DFT results

According to r2SCAN+rVV10, KTlCdSe2 (space group C2/m) has a volume of 31.2 Å³/atom.
At the DFT-r2SCAN level, BRh3Sb (space group P6_3/m, #176) shows a volume of 14.3 Å³/atom.